At the DFT (r2SCAN) level, NdPS (#62) (at 300 K) shows a median heat-carrier speed in the most thermally conductive direction of 2.0 km/s and a median lifetime of phonons carrying heat along the best-conducting direction of 12 ps.